Calculated properties

* Gd2MnGa8 (P4/mmm): PBE+U cell volume V 209.9 Å³, number of formula units Z 1, volume per atom 19.08 Å³